Computed values

At the r2SCAN+rVV10 level, Sc4PI5 (C2/m, No. 12) shows a mean imaginary dielectric constant ε₂ due to interband transitions at wavelengths of 800 to 2500 nm of 4.8. According to r2SCAN+rVV10, NbTe3 (P2_1/m, No. 11) has a mean imaginary dielectric constant ε₂ due to interband transitions at wavelengths of 800 to 2500 nm of 14.